Simulation summary

With r2SCAN meta-GGA, we obtain for KLuO2 in R-3m, no. 166 a static permittivity that screens a point charge of 13.3.